Calculated properties

Within AMSET without the carriers' screening of phonons (r²SCAN's bands fitted to HSE06's, with spin-orbit coupling), monoclinic Pb2Te3 (lead telluride) (C2/c, #15) is found to have a thermoelectric power from AMSET for 10¹⁹ holes/cm³ at 600 K of 382 uV/K, a Fröhlich scattering rate for holes in the pristine material at 600 K of 127.2 per ps and a POP share of the total hole scattering rate at 600 K (pure crystal) of 93 %.